Computed values

Q: What does HSE give for In2AsP (space group P-4m2)?
A: The theoretical least direct gap is 0.83 eV, the density is 5.15 g/cm³ and the energy above competing phases is 7 meV/atom.

Task: estimate the r²SCAN result for rhombohedral MgCd2Zn2Te5 (space group R3m).
Answer: formation energy -0.64 eV per atom

Q: What does r2SCAN+U give for a neutral calcium vacancy defect (Vac_Ca) in tetragonal Na2CaUF8 (space group I-4m2) (Ca-rich)?
A: The change of net moment is -2 μB.

Task: estimate the r2SCAN+rVV10 result for K3InI4 (space group Cmmm).
Answer: nearest neighbours (In–I) 3.49 Å and nearest neighbours (K–I) 3.49 Å

Q: What does HSEsol give for the (001) surface of RuAl3 (space group P42/mnm) (9.8 Å film)?
A: The theoretical band gap is 0.00 eV.

Task: estimate the r²SCAN result for orthorhombic Ti2PdPt (space group Cmmm).
Answer: elastic constant (C11) 326 GPa, elastic constant (C12) 146 GPa, elastic constant (C13) 75.5 GPa, elastic constant (C22) 304 GPa, elastic constant (C23) 146 GPa and elastic constant (C33) 330 GPa

Q: What does r²SCAN give for the (101) surface plane of tetragonal Y3Ni4B4C3 (space group I4/mmm) (top layer Y, then Ni, B, C and Y)?
A: The work function is 3.20 eV.

Q: What does HSE give for an aluminum-on-tellurium antisite (Al_Te) in chalcopyrite copper aluminum telluride?
A: The transition level above valence band (+1/0) is 0.47 eV, the transition level below conduction band (+1/0) is 1.79 eV, the transition level above valence band (0/-1) is 1.13 eV, the transition level below conduction band (0/-1) is 1.13 eV, the transition level above valence band (-1/-2) is 1.74 eV and the transition level below conduction band (-1/-2) is 0.53 eV.

Q: What does PET-OMAD-S (machine-learned potential) give for BaCaAg2P2 (space group P-3m1)?
A: The formation energy is -0.77 eV per atom.

Q: What does r2SCAN+rVV10 with HSE06 band edges give for the aluminum oxychloride/molybdenum trioxide vdW heterojunction?
A: The electron barrier from the lower sheet into the upper is 5.21 eV.

Q: What does r2SCAN+rVV10 give for the (100) surface plane of tetragonal CuInSnSe4 (space group I-4)?
A: The surface energy is 0.54 J/m².

Q: What does r²SCAN give for orthorhombic AsPO5 (space group P212121)?
A: The shear modulus is 76.4 GPa, the Young's modulus is 189 GPa, the Poisson ratio is 0.24, the density is 3.92 g/cm³, the hydrostatic bulk modulus is 112 GPa and the universal anisotropy index is 1.5.

Q: What does r2SCAN with HSE06 band edges give for beryllium substituting for aluminum (Be_Al) in rhombohedral MgAl2TiO6 (space group R3) (site 3a at 0 0 0.21)?
A: The emission width at 300 K (electron capture at charge 0) is 0.74 eV.

Task: estimate the r2SCAN+rVV10 result for CoPt2Se6 (space group C2/m).
Answer: theoretical band gap 0.00 eV

Q: What does r2SCAN+rVV10 give for triclinic C8H8O2Se (space group P-1)?
A: The mean Bader charge (C) is 0.14 e, the mean Bader charge (H) is 0.04 e, the mean Bader charge (O) is -1.12 e and the mean Bader charge (Se) is 0.81 e.

Task: estimate the r2SCAN with spin–orbit coupling result for n-type conduction in orthorhombic ThReB4 (space group Cmmm) (remark: The undoped crystal's own electrons and holes change the coefficient by 10 μV/K or more up to 10²¹ per cm³ at 300 K, up to 10²¹ at 600 K and up to 10²¹ at 900 K, and the second set's often at heavier doping and lower temperature too. Those values hang on the overlap, and on giving electrons and holes the same relaxation time. r2SCAN can close a real gap. HSE06 gives these bands no gap).
Answer: Seebeck coefficient at 600 K (doping 1e+18 per cm³) -10 μV/K, Seebeck coefficient at 600 K (doping 1e+19 per cm³) -10 μV/K, Seebeck coefficient at 600 K (doping 1e+20 per cm³) -10 μV/K and Seebeck coefficient at 600 K (doping 1e+21 per cm³) -7 μV/K